DFT results

| Crystal | Space group | Method | Remark | Result |
|---|---|---|---|---|
| Sr4Ta2O9 | P-3c1 | r2SCANh | - | net magnetic moment 0.00 μB per formula unit |
| TaNbC | Pmc21 | r2SCAN | - | total magnetic moment per formula unit 0.00 Bohr magnetons |
| Mo2VTe6 | C2/m | optB88-vdW | other calculations of this phase find no net moment | magnetic moment per formula unit 1.62 μB |
| LaMnGa3 | Pm-3m | r2SCAN | - | magnetic moment per formula unit 0.00 μB |